Simulation summary

Formula; Symmetry; Method; Electron mass (along c) [m_e]; Electron mass (along b) [m_e]; Electron mass (along a) [m_e]
NaInSiS4; Cmcm; r²SCAN; 0.17; 0.69; 0.79